* AcCuIrO5 (P-1): DFT-r2SCAN Cu-projected spin moment magnitude from a calculation with spin-orbit coupling 0.49 μ_B, Ir-projected spin moment magnitude from a calculation with spin-orbit coupling 0.66 μ_B
* SrMgZnSb2 (P3m1): DFT-r2SCAN shear modulus G 27 GPa, E 68 GPa
* stannite-type copper zinc silicon selenide: PET-OMAD-S (machine-learned potential) ΔEf -0.39 eV atom⁻¹
* RhPtZn (Cm): DFT-r2SCAN NN Pt–Zn separation 2.57 angstrom, NN Rh–Zn separation 2.60 angstrom
* Pr3UO6Cl3 (P63/m): DFT-r2SCAN (remark: without LO-TO splitting) highest optical phonon frequency at Γ 709 1/cm
* KVO3·H2O (P212121): DFT-r2SCAN volume per atom 12.5 Å^3/atom
* MnFeB (Pmma): r2SCAN+SOC magnetic anisotropy energy density 0.24 MJ/m³, E_MAE 0.021 meV per magnetic atom, magnetic anisotropy field HK 0.30 T, magnetic hardness parameter 0.28, BH_max limit 403 kJ/m³, spin contribution to the magnetization 1.97 T
* SrMo(PO4)2 (P-1): r2SCAN+U magnetic moment per atom 0.00 μB/atom